Crystal; Symmetry; Method; Remark; Result
SrNiAl2; #160; r2SCAN; -; "volume of the conventional unit cell (hexagonal axes) 266.1 Å³; number of atoms in the cell 12; volume per atom 22.17 Å³"
Sr4Li3AgTe4F4; #121; MACE-MPA-0 (machine-learned potential); -; volume of the conventional unit cell (32 atoms) 727.5 Å³
BaAlBO4; R3; PBEsol; -; "volume of the conventional unit cell (hexagonal axes) 280.1 Å³; number of formula units Z 3"
TaIr3Al2; P4/mmm; AM05; -; "volume of the conventional unit cell (Z = 1) 84.22 Å³; volume per atom 14.04 Å³"
Li4MgGeO4; #12; MACE-MPA-0 (machine-learned potential); -; "volume of the conventional unit cell 198.5 Å³; number of formula units Z 2; volume per atom 9.925 Å³"
Pb3In4O12; #146; r2SCAN; -; "volume of the conventional unit cell (hexagonal axes) 739.3 Å³; number of atoms in the cell 57"
ordered In0.25Ga0.75As0.25Sb0.75; #8; PBEsol; -; "volume of the conventional unit cell (16 atoms) 363.7 Å³; volume per atom 22.73 Å³"
CoAs; P63/mmc; PBE; -; "volume of the conventional unit cell 55.11 Å³; number of formula units Z 2"
BaCo3Cu2; #191; TM; -; "volume of the conventional unit cell (Z = 1) 91.40 Å³; volume per atom 15.23 Å³"
SnGe3; P-4m2; PBEsol; -; "volume of the conventional unit cell 102.7 Å³; number of atoms in the cell 4; volume per atom 25.69 Å³"
TlPbBr3; #62; PBEsol; -; "volume of the conventional unit cell 640.6 Å³; number of formula units Z 4; volume per atom 32.03 Å³"
CuAgZnSiS4; #7; PET-OMat-S+D3(BJ) (machine-learned potential); -; "volume of the conventional unit cell 303.2 Å³; number of formula units Z 2"
ZnS; #180; HSE06+D3; -; "volume of the conventional unit cell 103.7 Å³; number of atoms in the cell 6; volume per atom 17.28 Å³"
C14 Laves phase KAg2; -; r2SCAN; -; volume of the conventional unit cell (Z = 4) 289.1 Å³
CoAu2Sn4; #2; PBEsol; -; "volume of the conventional unit cell 147.7 Å³; number of formula units Z 1"
Cs3RbK4Cl8; R-3m; r2SCAN+rVV10; -; "volume of the conventional unit cell (hexagonal axes) 1671 Å³; number of formula units Z 3; volume per atom 34.82 Å³"
MnCl; #194; r2SCAN+U; -; volume of the conventional unit cell (8 atoms) 201.0 Å³
Rb2AuI; #63; CAM-B3LYP; -; volume of the conventional unit cell (16 atoms) 745.1 Å³
KSrPdAg; #38; SevenNet-l3i5 (machine-learned potential); -; volume of the conventional unit cell (Z = 2) 253.0 Å³
VC; #194; PET-OMat-S (machine-learned potential); -; "volume of the conventional unit cell (Z = 4) 73.93 Å³; volume per atom 9.242 Å³"
D019 WIr3; -; r2SCAN; -; "volume of the conventional unit cell (Z = 2) 115.5 Å³; volume per atom 14.44 Å³"
RuNiCu3; #107; PET-OMat-S (machine-learned potential); -; "volume of the conventional unit cell 120.7 Å³; number of atoms in the cell 10"
Ir2CoPtGe4Si4; #10; r2SCAN; -; volume of the conventional unit cell (Z = 1) 189.0 Å³
GeS; P3m1; r2SCAN+rVV10; -; "volume of the conventional unit cell 47.46 Å³; number of formula units Z 1"
Pb(OH)4; Fdd2; r2SCAN+rVV10; -; volume of the conventional unit cell (Z = 8) 610.6 Å³
ordered LiTa0.5Nb0.5O3; #5; r2SCAN; -; volume of the conventional unit cell (20 atoms) 239.1 Å³
NbS2; P-3m1; PBE+D3(BJ); -; "volume of the conventional unit cell 54.51 Å³; number of atoms in the cell 3"
PdAlO2; R-3m; mBEEF; -; volume of the conventional unit cell (hexagonal axes, Z = 3) 123.9 Å³
HfMoN2; #187; PET-OMAD-S (machine-learned potential); -; "volume of the conventional unit cell 42.65 Å³; number of formula units Z 1; volume per atom 10.66 Å³"
NiPd; #187; PBE; -; volume of the conventional unit cell (Z = 1) 26.83 Å³
CoNiCu2; I-4m2; MS-B86bl; -; "volume of the conventional unit cell (8 atoms) 88.81 Å³; volume per atom 11.10 Å³"
V5MnNi4; #123; r2SCAN; doubtful; "volume of the conventional unit cell 119.4 Å³; number of formula units Z 1"